Within r2SCAN+rVV10, Cs5AsSe4Cl2 [Amm2] is found to have a nearest neighbours (As–Se) of 2.31 Å and a nearest neighbours (Cs–Cl) of 3.45 Å.

Within r²SCAN, tetragonal PdAuZn5 [P4/mmm, no. 123] is found to have a nearest neighbours (Zn–Zn) of 2.57 Å, a nearest neighbours (Pd–Zn) of 2.58 Å and a nearest neighbours (Au–Zn) of 2.68 Å.

hexagonal AuSc4N3 [P63/mmc, no. 194] was studied in r²SCAN, where its nearest neighbours (Sc–N) equals 2.19 Å and its nearest neighbours (Au–Sc) equals 2.94 Å.

Within r2SCAN+rVV10, monoclinic NiV2Se4S2 [C2/m, no. 12] is found to have a nearest neighbours (Ni–S) of 2.17 Å, a nearest neighbours (Ni–Se) of 2.31 Å, a nearest neighbours (V–S) of 2.35 Å and a nearest neighbours (V–Se) of 2.50 Å.

Within r2SCAN+rVV10, triclinic C19H16N2O [P-1, no. 2] is found to have a nearest neighbours (C–H) of 1.08 Å, a nearest neighbours (C–N) of 1.15 Å, a nearest neighbours (C–O) of 1.23 Å and a nearest neighbours (C–C) of 1.34 Å.

Within r²SCAN, orthorhombic La4CrOSe6 [Pmn21, no. 31] is found to have a nearest neighbours (La–O) of 2.36 Å, a nearest neighbours (Cr–Se) of 2.57 Å and a nearest neighbours (La–Se) of 2.97 Å.

monoclinic Ca2LaRuO6 [Pc, no. 7] was studied in r²SCAN, where its nearest neighbours (Ru–O) equals 1.95 Å, its nearest neighbours (Ca–O) equals 2.25 Å and its nearest neighbours (La–O) equals 2.38 Å.

Within r2SCAN+rVV10, monoclinic Tl3PrTm2Se6 [C2/m, no. 12] is found to have a nearest neighbours (Tm–Se) of 2.83 Å, a nearest neighbours (Pr–Se) of 2.96 Å and a nearest neighbours (Tl–Se) of 3.23 Å.

monoclinic Y4Mo2Ga3C3 [C2/c, no. 15] was studied in r²SCAN, where its nearest neighbours (Mo–C) equals 2.09 Å, its nearest neighbours (Y–C) equals 2.47 Å and its nearest neighbours (Ga–Ga) equals 2.54 Å.

Ba7HfN6 [Pbcn] was studied in r²SCAN, where its nearest neighbours (Hf–N) equals 2.06 Å and its nearest neighbours (Ba–N) equals 2.57 Å.

triclinic C40H24CuN6O6 [P-1, no. 2] was studied in r2SCAN+rVV10, where its nearest neighbours (H–C) equals 1.08 Å, its nearest neighbours (C–C) equals 1.21 Å, its nearest neighbours (N–O) equals 1.24 Å, its nearest neighbours (N–C) equals 1.33 Å and its nearest neighbours (N–Cu) equals 2.01 Å.

triclinic Mg13Ag2 [P-1, no. 2] was studied in r²SCAN, where its nearest neighbours (Mg–Ag) equals 2.83 Å and its nearest neighbours (Mg–Mg) equals 2.94 Å.